1. MoIr5Ga4 (space group P4/mmm): r2SCAN meta-GGA resistivity times mean free path along worst axis 15.2 ×10⁻¹⁶ Ω m²
2. NiPd2Cu (space group P4/mmm): r2SCAN meta-GGA resistivity times mean free path along worst axis 10.5 ×10⁻¹⁶ Ω m², spin polarisation of current 41 %
3. orthorhombic Sc3Zr2Al (space group #65): r2SCAN meta-GGA resistivity times mean free path along worst axis 25.2 ×10⁻¹⁶ Ω m², spin polarisation of current 15 %
4. hexagonal HfMn3B2 (space group #191): r2SCAN meta-GGA resistivity times mean free path along worst axis 18.5 ×10⁻¹⁶ Ω m², spin polarisation of current 41 %
5. orthorhombic Hf4Fe3Pd (space group #47): r2SCAN meta-GGA resistivity times mean free path along worst axis 13.6 ×10⁻¹⁶ Ω m², spin polarisation of current 56 %
6. YPdCu (space group Cmcm): r2SCAN meta-GGA resistivity times mean free path along worst axis 22.8 ×10⁻¹⁶ Ω m²
7. hexagonal MgRh6Bi4 (space group #187): r2SCAN meta-GGA resistivity times mean free path along worst axis 24.7 ×10⁻¹⁶ Ω m²
8. monoclinic TiMn2Pt8 (space group #12): r2SCAN meta-GGA resistivity times mean free path along worst axis 27.1 ×10⁻¹⁶ Ω m²
9. monoclinic SrSn2Bi2 (space group #11): r2SCAN+rVV10 resistivity times mean free path along worst axis 47.1 ×10⁻¹⁶ Ω m²
10. tetragonal TaIr3In2 (space group #123): r2SCAN meta-GGA resistivity times mean free path along worst axis 10.5 ×10⁻¹⁶ Ω m²
11. orthorhombic CaZn2Ga3 (space group #71): r2SCAN meta-GGA resistivity times mean free path along worst axis 24.9 ×10⁻¹⁶ Ω m²
12. orthorhombic Tb2Co2Al (space group #71): r2SCAN meta-GGA resistivity times mean free path along worst axis 24.8 ×10⁻¹⁶ Ω m²
13. rhombohedral CaNiO3 (space group #167): r2SCAN+U resistivity times mean free path along worst axis 67.6 ×10⁻¹⁶ Ω m², spin polarisation of current 100 %
14. EuAuAs (space group P63/mmc): r2SCAN meta-GGA resistivity times mean free path along worst axis 306 ×10⁻¹⁶ Ω m², spin polarisation of current 13 %
15. YbRu2P2 (space group I4/mmm): r2SCAN meta-GGA resistivity times mean free path along worst axis 18.6 ×10⁻¹⁶ Ω m²
16. tetragonal Pd5AgTe (space group #123): r2SCAN meta-GGA resistivity times mean free path along worst axis 17.1 ×10⁻¹⁶ Ω m²
17. hexagonal BaPt2 (space group #191): r2SCAN meta-GGA resistivity times mean free path along worst axis 199 ×10⁻¹⁶ Ω m²
18. monoclinic Fe2Rh5Pt5 (space group #12): r2SCAN meta-GGA resistivity times mean free path along worst axis 18.7 ×10⁻¹⁶ Ω m²
19. orthorhombic Lu3Cu4Ge4 (space group #71): r2SCAN meta-GGA resistivity times mean free path along worst axis 45.0 ×10⁻¹⁶ Ω m²
20. tetragonal HfTi2AuC (space group #123): r2SCAN meta-GGA resistivity times mean free path along worst axis 32.0 ×10⁻¹⁶ Ω m²
21. orthorhombic IrAlSi (space group #31): r2SCAN meta-GGA resistivity times mean free path along worst axis 29.9 ×10⁻¹⁶ Ω m²
22. tetragonal Ti4Ir5Zn (space group #123): r2SCAN meta-GGA resistivity times mean free path along worst axis 41.2 ×10⁻¹⁶ Ω m²
23. Sr2LaAu3 (space group Cmmm): r2SCAN meta-GGA resistivity times mean free path along worst axis 21.6 ×10⁻¹⁶ Ω m²
24. hexagonal CaRhSn (space group #189): r2SCAN meta-GGA resistivity times mean free path along worst axis 29.2 ×10⁻¹⁶ Ω m²
25. tetragonal MgMo2Si2 (space group #127): r2SCAN meta-GGA resistivity times mean free path along worst axis 114 ×10⁻¹⁶ Ω m²
26. tetragonal Ni12Sn3Sb (space group #123): r2SCAN meta-GGA resistivity times mean free path along worst axis 47.5 ×10⁻¹⁶ Ω m²
27. Ba5In5Si (space group P-6m2): r2SCAN meta-GGA resistivity times mean free path along worst axis 61.1 ×10⁻¹⁶ Ω m²
28. tetragonal Ca2MgAl (space group #123): r2SCAN meta-GGA resistivity times mean free path along worst axis 18.2 ×10⁻¹⁶ Ω m²
29. hexagonal Zr3Te4 (space group #176): r2SCAN+rVV10 resistivity times mean free path along worst axis 110 ×10⁻¹⁶ Ω m²
30. orthorhombic La3Au4Si4 (space group #71): r2SCAN meta-GGA resistivity times mean free path along worst axis 61.7 ×10⁻¹⁶ Ω m²
31. tetragonal La2YMg (space group #139): r2SCAN meta-GGA resistivity times mean free path along worst axis 40.4 ×10⁻¹⁶ Ω m²
32. orthorhombic NbCoNiPt (space group #47): r2SCAN meta-GGA resistivity times mean free path along worst axis 26.9 ×10⁻¹⁶ Ω m²